When FeSi-type OsSi (space group P213) is calculated with PET-OMat-S (machine-learned potential), the cell volume V is 110.2 Å³ and the number of formula units Z is 4.